According to r2SCAN, interstitial Mg in Hf2B3 (Cmcm) has a difference in total cell magnetic moment (with minus without one interstitial Mg atom) of 0.00 Bohr magnetons.